DFT results

B1 F4 N1 O2 (P21/c, no. 14); r²SCAN+rVV10; m*h,b 33 m₀; effective hole mass along a direction 2° from the a axis 36 m₀